Simulation summary

tetragonal HgLi2O2 in I4/mmm was studied in r2SCAN, where its electron DOS effective mass equals 1.5 m0, its electron effective density of states (Nc) at room temperature equals 4.5e+19 cm⁻³, its E_CB2 − E_CB1 equals 2.92 eV, its effective mass of holes equals 1.7 m0, its hole density-of-states effective mass equals 6.4 m0 and its effective density of states at the valence band edge at room temperature equals 4e+20 cm⁻³. Within r2SCAN+U, rhombohedral Br6CeLi2Tl in R3 is found to have an electron DOS effective mass of 39 m0, an electron effective density of states (Nc) at room temperature of 6.1e+21 cm⁻³, a splitting between the lowest CB and the next like-spin CB of 0.00 eV, an energy offset to the CBM of the other spin channel of 0.84 eV, a hole density-of-states effective mass of 24 m0 and an effective density of states at the valence band edge at room temperature of 2.9e+21 cm⁻³.